Computed values

r²SCAN predicts that Sm3CoGaS7 (space group P63) has a net moment of the non-4f electrons of 0.00 μB per formula unit.